Computed values

[PBEsol+DMFT] tetragonal CrPd3 (I4/mmm, no. 139), -0.8% isotropic strain within the (001) plane: largest screened d-shell local moment in the paramagnetic phase = 4.055 μB, maximum instantaneous local moment of a d shell = 4.190 μB
[r²SCAN] monoclinic KCOF3 (P2_1/c, no. 14): DOS effective mass md* of the conduction band = 0.60 m0, conduction band effective density of states Nc at 300 K = 1.2e+19 cm^-3, CB1–CB2 separation = 1.82 eV, density-of-states mass md* for holes = 38 m0, effective valence band density of states (300 K) = 5.9e+21 cm^-3, energy separation between the two highest valence bands = 0.00 eV
[r²SCAN] triclinic Sr10As2Se7(01-1) (P-1, no. 2) (remark: may be polar): γ_surf = 0.76 J m-2
[r²SCAN] Sr2Cu6As5 (I4/mmm): D_calc = 6.68 g/cc, E_compound − E_competing phases = 13 meV per atom, crystal binding energy relative to isolated atoms = 3.64 eV/atom, DOS at EF = 0.24 per eV per atom
[r2SCAN+U shifted to the HSE06 gap] monazite-type CeAsO4: E_onset (direct absorption, α = 1/μm) = 4.25 eV, theoretical optical absorption onset relative to Eg = 0.06 eV, E_onset (direct absorption, α = 10/μm) = 7.76 eV, α at 589 nm (direct transitions only) = 0.00 per μm, maximum theoretical PV efficiency for a 0.5-micrometer-thick absorber (direct absorption only) = 0.0 %
[r²SCAN] tetragonal La2ScPt3Ga4 (P-4m2, no. 115): reflectivity (450 nm) = 47 %, reflectivity (550 nm) = 51 %, reflectivity (633 nm) = 59 %, reflectivity (650 nm) = 58 %
[CAM-B3LYP] trigonal BaZn2MgSi2O8 (P-3, no. 147): K0 = 125 GPa
[LDA (VWN)] Ca2HgNBi (P4/mmm): average DOS within approximately ±0.2 eV of the Fermi level = 0.306 states/eV per atom
[r²SCAN] monoclinic Au2InBi (Pm, no. 6): N(EF) with SOC = 0.38 per eV per atom
[r²SCAN] monoclinic Mg6Zn5In (P2/m, no. 10): wavelength at the reflectance minimum = 540 nm, reflectivity at the bottom of the spectral dip = 74 %
[r2SCAN + spin-orbit coupling] tetragonal Ba4ZrTi3O12 (I4mm, no. 107), hole transport: Seebeck coefficient (1e+18 cm⁻³ doping, 600 K) = 731 uV/K, Seebeck coefficient (1e+19 cm⁻³ doping, 600 K) = 532 uV/K, Seebeck coefficient (1e+20 cm⁻³ doping, 600 K) = 336 uV/K, Seebeck coefficient (1e+21 cm⁻³ doping, 600 K) = 154 uV/K
[r2SCAN+rVV10] monoclinic GaSnO2 (C2/m, no. 12): heat of formation = -1.66 eV/atom
[r²SCAN] La3CoGaS7 (P63), at 300 K: cubic-to-harmonic force ratio in percent at classical thermal displacements = 19, percentage contribution of four-phonon processes to the scattering of heat-carrying phonons = 7, percentage contribution of tunneling to thermal conductivity = 18
[r2SCAN+rVV10] Fm-3m Al(100) on P4/mbm RbAlF4(001) (remark: this method failed a lab check: work of separation): work of separation W_sep = 0.130 J m-2
[r²SCAN] orthorhombic ScFe2Si2 (Pbcm, no. 57), evaluated at temperature T = 600 K: phonon frequency below which 50% of the heat is carried for a grain size of 100 nm = 126 cm-1, phonon frequency below which 90% of the heat is carried for a grain size of 100 nm = 258 cm-1
[r2SCAN+D3(BJ)] monoclinic MgAu2F8 (C2/m, no. 12), (001)-plane biaxial strain: -4.5%, cell clamped out of plane: mean nearest-neighbour (NN) spacing = 1.914 Å, minimum first-shell coordination distance d_min of Au = 1.905 Å, maximum first-shell bond length around gold = 1.929 Å